Cr3Se8 (R-3) by r2SCAN with spin-orbit coupling, self-consistent => self-consistent r2SCAN magnetocrystalline anisotropy constant K 0.641 MJ/m³, magnetocrystalline anisotropy energy (MAE) per magnetic atom from self-consistent r²SCAN calculations 0.307 meV